When PbF3 (P42/mcm) is calculated with r2SCAN+rVV10, the share of Pb s in the valence edge is 38 %.